Computed values

## BiNaSe2 (space group R3m, no. 160)
rSCAN results
hole effective mass (harmonic mean over directions): 0.761 mₑ

## MnO3Zr (space group R3c, no. 161)
r2SCAN+U results
remark: without LO-TO splitting
top zone-centre optical mode: 735 1/cm